According to DFT-r2SCAN, LaMgZnTaO6 (P42/n) has a unit cell volume of 470.4 Å³, a number of atoms in the cell of 40 and a volume per atom of 11.76 Å³.